DFT results

1. Ta$_3$NbC$_2$As$_2$ (P3m1): r²SCAN energy above hull 14 meV/atom, cohesive energy 7.10 eV/atom, states at Fermi level 0.30 per eV per atom, unenhanced Sommerfeld coefficient 5.68 mJ/(mol K²), density 11.8 g/cm³, formation energy with spin-orbit coupling -0.687 eV/atom
2. Ca$_2$Cu$_2$In (Immm): r²SCAN energy above hull 22 meV/atom, cohesive energy 3.17 eV/atom, states at Fermi level 0.37 per eV per atom, unenhanced Sommerfeld coefficient 4.35 mJ/(mol K²), density 4.80 g/cm³